Calculated properties

DFT-r2SCAN gives the calcium silver phosphide Ca2Ag6P5 (space group I4/mmm) a reflectance (450 nm) of 39 %, a reflectance (550 nm) of 36 %, a reflectance (633 nm) of 34 % and a reflectance (650 nm) of 34 %.
DFT-r2SCAN gives the lanthanum magnesium gold germanide La2MgAu3Ge4 (space group P-4m2) a reflectance (450 nm) of 53 %, a reflectance (550 nm) of 52 %, a reflectance (633 nm) of 52 % and a reflectance (650 nm) of 52 %.
DFT-r2SCAN predicts that the palladium copper sulfide Pd3CuS (space group P21) has a reflectance (450 nm) of 53 %, a reflectance (550 nm) of 59 %, a reflectance (633 nm) of 61 % and a reflectance (650 nm) of 61 %.
DFT-r2SCAN predicts that Pd3Bi (space group Pmma) has a reflectance (450 nm) of 54 %, a reflectance (550 nm) of 60 %, a reflectance (633 nm) of 62 % and a reflectance (650 nm) of 62 %.
DFT-r2SCAN predicts that V3Mo3B4 (space group Amm2) has a reflectance (450 nm) of 50 %, a reflectance (550 nm) of 55 %, a reflectance (633 nm) of 59 % and a reflectance (650 nm) of 59 %.
DFT-r2SCAN gives the barium iridium indium germanide BaIrInGe (space group P4/nmm) a reflectance (450 nm) of 35 %, a reflectance (550 nm) of 51 %, a reflectance (633 nm) of 52 % and a reflectance (650 nm) of 53 %.
DFT-r2SCAN gives the calcium platinum silicide Ca3Pt7Si2 (space group R-3m) a reflectance (450 nm) of 51 %, a reflectance (550 nm) of 58 %, a reflectance (633 nm) of 60 % and a reflectance (650 nm) of 61 %.
DFT-r2SCAN predicts that intermetallic Y3Sn4 (space group Cmcm) has a reflectance (450 nm) of 51 %, a reflectance (550 nm) of 48 %, a reflectance (633 nm) of 51 % and a reflectance (650 nm) of 51 %.
DFT-r2SCAN gives the manganese germanide MnGe2 (space group I4/mcm) a reflectance (450 nm) of 57 %, a reflectance (550 nm) of 53 %, a reflectance (633 nm) of 55 % and a reflectance (650 nm) of 55 %.
DFT-r2SCAN gives intermetallic Ti5Mo4Zn (space group P4/mmm) a reflectance (450 nm) of 53 %, a reflectance (550 nm) of 51 %, a reflectance (633 nm) of 53 % and a reflectance (650 nm) of 54 %.
DFT-r2SCAN gives the rhodium indium arsenide Rh5In2As (space group Pbam) a reflectance (450 nm) of 53 %, a reflectance (550 nm) of 60 %, a reflectance (633 nm) of 64 % and a reflectance (650 nm) of 64 %.
DFT-r2SCAN predicts that RuAsO4 (space group I41md) has a reflectance (450 nm) of 22 %, a reflectance (550 nm) of 24 %, a reflectance (633 nm) of 27 % and a reflectance (650 nm) of 27 %.
DFT-r2SCAN gives ZrNb2Ge (space group Cmcm) a reflectance (450 nm) of 51 %, a reflectance (550 nm) of 55 %, a reflectance (633 nm) of 58 % and a reflectance (650 nm) of 59 %.
DFT-r2SCAN predicts that Sc2Ta (space group C2/m) has a reflectance (450 nm) of 56 %, a reflectance (550 nm) of 59 %, a reflectance (633 nm) of 58 % and a reflectance (650 nm) of 58 %.
DFT-r2SCAN gives Y5Pd4Au (space group P4/mmm) a reflectance (450 nm) of 30 %, a reflectance (550 nm) of 44 %, a reflectance (633 nm) of 61 % and a reflectance (650 nm) of 63 %.
DFT-r2SCAN gives PaCu2Sn (space group P63/mmc) a reflectance (450 nm) of 46 %, a reflectance (550 nm) of 47 %, a reflectance (633 nm) of 53 % and a reflectance (650 nm) of 53 %.
DFT-r2SCAN gives intermetallic HfZrBi (space group P4/nmm) a reflectance (450 nm) of 49 %, a reflectance (550 nm) of 49 %, a reflectance (633 nm) of 51 % and a reflectance (650 nm) of 51 %.
DFT-r2SCAN predicts that CaYGaGe (space group Amm2) has a reflectance (450 nm) of 45 %, a reflectance (550 nm) of 40 %, a reflectance (633 nm) of 44 % and a reflectance (650 nm) of 45 %.
DFT-r2SCAN gives Li2Mn2As2H (space group I4/mmm) a reflectance (450 nm) of 30 %, a reflectance (550 nm) of 27 %, a reflectance (633 nm) of 35 % and a reflectance (650 nm) of 36 %.
DFT-r2SCAN gives the strontium palladium silicide Sr4Pd4Si (space group P42/n) a reflectance (450 nm) of 44 %, a reflectance (550 nm) of 49 %, a reflectance (633 nm) of 56 % and a reflectance (650 nm) of 57 %.
DFT-r2SCAN predicts that intermetallic La2IrPd3Sn4 (space group P-4m2) has a reflectance (450 nm) of 36 %, a reflectance (550 nm) of 52 %, a reflectance (633 nm) of 52 % and a reflectance (650 nm) of 54 %.
DFT-r2SCAN predicts that the barium mercury palladium oxide Ba2Hg3Pd7O14 (space group C2/m) has a reflectance (450 nm) of 32 %, a reflectance (550 nm) of 32 %, a reflectance (633 nm) of 34 % and a reflectance (650 nm) of 34 %.
DFT-r2SCAN predicts that HfMnZn4 (space group F-43m) has a reflectance (450 nm) of 49 %, a reflectance (550 nm) of 53 %, a reflectance (633 nm) of 59 % and a reflectance (650 nm) of 59 %.
DFT-r2SCAN predicts that LaMg15 (space group P-6m2) has a reflectance (450 nm) of 84 %, a reflectance (550 nm) of 83 %, a reflectance (633 nm) of 83 % and a reflectance (650 nm) of 83 %.